Calculated properties

With MACE-MPA-0 (machine-learned potential), we obtain for MoPtNi$_2$ intermetallic (space group Pmm2) a conventional cell volume of 52.91 Å³, a number of formula units Z of 1 and a volume per atom of 13.23 Å³.